Calculated properties

TlPbOF (space group P4/nmm); HSE06; calculated band-gap energy: 2.0 eV
Cs2BaAs2O6 (space group C2/m); HSE06; calculated band-gap energy: 5.2 eV